compound & space group & system & functional & remark & energy referenced to the calculation started from parallel spins [meV per Fe atom] \\
\hline
tetragonal Fe₂Ba₂O₅ & No. 123 & UUDD spin arrangement & HSE06 & doubtful & -118.3 \\